Calculated properties

1. palladium(II) sulfide (P6_3/mmc): r²SCAN conventional cell volume 64.92 Å³, number of formula units Z 2
2. Th2SnSe5 (Amm2): r2SCAN+rVV10 conventional cell volume (16 atoms) 425.8 Å³